Calculated properties

| Compound | Symmetry | Theory | Remark | Energy of mixing from Na3MoO3F3 and Li3MoO3F3 in the R3 structure [meV/atom] |
|---|---|---|---|---|
| Na2LiMoO3F3 | No. 146 | PBEsol0 | doubtful: the cell and its end members may not have kept one structure | 8.818 |